Formula; Symmetry; Functional; Result
rhombohedral Fr3Mn2Br8; R-3m, No. 166; r2SCAN+U+rVV10; "μ_0M_s 0.21 T; P(E_F) 100 %"
monoclinic Ca2Ag4F9; C2/c, No. 15; r2SCAN; "μ_0M_s 0.053 T; P(E_F) -100 %"
monoclinic Co7Ni2Ir; C2/m, No. 12; r2SCAN; "μ_0M_s 1.59 T; P(E_F) -65 %"
tetragonal MgCo; P4/nmm, No. 129; r2SCAN; "μ_0M_s 0.67 T; P(E_F) -47 %"
rhombohedral K2ZrNb6Cl18; R-3, No. 148; r2SCAN; μ_0M_s 0.037 T
tetragonal MnCo2ZnN; P4/mmm, No. 123; r2SCAN; "μ_0M_s 1.26 T; P(E_F) -51 %"
monoclinic Sc3Zn4Al2; C2/m, No. 12; r2SCAN; "μ_0M_s 0.056 T; P(E_F) 10 %"
monoclinic Na3Li2RuO6; C2/m, No. 12; r2SCAN; "μ_0M_s 0.095 T; P(E_F) 100 %"